DFT results

compound & space group & functional & coherence length without defects in r2SCAN [nm] & London penetration depth without defects in r2SCAN [nm] & product of λ and the phonons' mean square energy in r2SCAN [meV²] & logarithmic mean energy of the phonons that couple in r2SCAN [meV] \\
\hline
Li4MgAl & Immm & r2SCAN & 2231 & 46 & 276 & 21.3 \\